Calculated properties

When Chevrel phase InMo6Se8 in R-3 is calculated with r2SCAN, the nearest neighbours (Mo–Se) is 2.51 Å and the nearest neighbours (In–Se) is 2.95 Å.
When AlCu₃Ni₄(100) in I4/mmm, No. 139 (9.0 Å thick film) is calculated with HSE06, the work function is 4.68 eV.
We ran HSE06 + SOC on holes in the valence band of SnP₃O₉ in P312, No. 149 (remark: The holes are so heavy that they may hop rather than move in bands, which the calculation assumes) and found that its Seebeck coefficient at 300 K (doping 1e+18 per cm³) is 730 μV/K, its Seebeck coefficient at 300 K (doping 1e+19 per cm³) is 532 μV/K, its Seebeck coefficient at 300 K (doping 1e+20 per cm³) is 332 μV/K and its Seebeck coefficient at 300 K (doping 1e+21 per cm³) is 115 μV/K.
We ran r2SCAN + SOC on electrons in RbCa2Nb3O10 in P4/mmm and found that its highest power factor over relaxation time (with a coefficient of at least 100 microvolt per K, 300 K) is 5.2 ×10¹⁰ W/(m K² s).